WO(P$_2$O$_7$) (C2/m), chlorine atom occupying an oxygen lattice site, site 4i at 0.01 0 0.76, in the growth that favours it most / r²SCAN+rVV10 with HSE06 band edges (remark: further charges may be stable) / defect formation energy at the valence band maximum (q = +1) -2.37 eV
Sc$_2$Zr$_3$Zn$_2$ (R3m), magnesium atom occupying a zinc lattice site (next to 4 Sc, 3 Zn and 4 Zr), 1 in 8 / HSE / substitution energy E$_{sub}$ 0.73 eV
Cu3AsSe4 (Pmn21) / HSE / computed E$_g$ 0.15 eV [experiment: Cu3AsSe4 (I-42m): band gap = 0.88 eV (298 K)]
KCuUSe$_4$ (P2$_1$/m) / r²SCAN+rVV10 / DOS-weighted average of E − E$_F$ over occupied U 5f states -0.83 eV / number of electrons in occupied 4p states per Se atom 4.5 / DOS-weighted average of E − E$_F$ over occupied Se 4p states -2.65 eV
amorphous Hf2Si2O5N2, Ge on Si's site / HSE (remark: this method failed its lab check in oxides; a learned potential made the glass) / standard deviation of the thermodynamic transition level ε(0/-1) with respect to the VBM, over sites 0.32 eV / standard deviation of the thermodynamic transition level ε(-1/-2) with respect to the VBM, over sites 0.79 eV / standard deviation of the thermodynamic transition level ε(0/-2) with respect to the VBM, over sites 0.48 eV
NiGe (P6/mmm) / r²SCAN / maximum ρλ over the transport axes 13.8 ×10⁻¹⁶ Ω m²
CaAgIn$_6$ (Cmmm) / r²SCAN / spectral width of the indefinite-permittivity range 0.00 eV / average interband dielectric loss factor ε″ over the 800–2500 nm band 73
tetragonal CaWO$_4$(001) covered by cubic Cu(100), fit 2 / r²SCAN+rVV10 (remark: this method failed a lab check: work of separation) / work of separation 0.601 J m⁻²
Sb2Se (C2/m) / r²SCAN+rVV10 (remark: metallic, and in good metals electrons carry most of the heat) / Pugh's ductility index (B/G) 2.08 / longitudinal sound velocity 3.88 km/s / S-wave velocity V$_S$ 2.10 km/s / average elastic wave velocity v$_m$ 2.35 km/s / Debye temperature 232 K / κ$_{ph}$,min 0.50 W/mK
YBiO$_4$ (P2$_1$/c) / r²SCAN / elastic constant C$_{11}$ 202 GPa / elastic constant C$_{12}$ 78.4 GPa / elastic constant C$_{13}$ 76.0 GPa / elastic constant C$_{22}$ 262 GPa / elastic constant C$_{23}$ 81.7 GPa / elastic constant C$_{33}$ 245 GPa
Sr$_2$CuGeSi$_2$ (Fmmm) / r²SCAN (remark: metallic, and in good metals electrons carry most of the heat) / carrier thermal conductivity at 300 K according to the Wiedemann–Franz law 16 W/mK / Pugh's ductility index (B/G) 1.24 / longitudinal sound velocity 5.47 km/s / S-wave velocity V$_S$ 3.41 km/s / average elastic wave velocity v$_m$ 3.76 km/s / Debye temperature 393 K / κ$_{ph}$,min 0.85 W/mK
La5PdTe4 (I4/mmm) / r²SCAN+rVV10 / EFG V$_{zz}$ (Pd) 17.1 ×10²¹ V/m² / η$_Q$(Pd) 0.00 / absolute value of the nuclear quadrupole coupling constant of palladium 272 MHz / highest ν$_{NQR}$(Pd) 81.7 MHz
orpiment (As$_2$S$_3$), tin atom occupying an arsenic lattice site, site 4e at 0.38 0.18 0.01 / DD-RSH-CAM / E(+1/0) - E$_{VBM}$ 0.96 eV / E$_{CBM}$ - E(+1/0) 2.07 eV / E(0/-1) - E$_{VBM}$ 1.28 eV / E$_{CBM}$ - E(0/-1) 1.75 eV
La2Zn2AsSbO2 (P4mm), +1.6% biaxial strain in the (001) plane / r²SCAN / volume per atom 20.6 Å³ per atom
Ag$_5$Zn$_2$Ga$_2$ (P-1) / r²SCAN / number of electrons in occupied 4d states per Ag atom 9.8 / DOS-weighted average of E − E$_F$ over occupied Ag 4d states -5.33 eV / number of electrons in occupied 3d states per Zn atom 10 / DOS-weighted average of E − E$_F$ over occupied Zn 3d states -7.84 eV / number of electrons in occupied 4s states per Ga atom 1.4 / DOS-weighted average of E − E$_F$ over occupied Ga 4s states -6.35 eV
Ti$_3$Cu$_4$Ga$_2$ (C2/m) / r²SCAN / EFG V$_{zz}$ (Ga) 8.98 ×10²¹ V/m² / η$_Q$(Ga) 0.00 / absolute value of the nuclear quadrupole coupling constant of gallium 37.1 MHz / highest ν$_{NQR}$(Ga) 18.6 MHz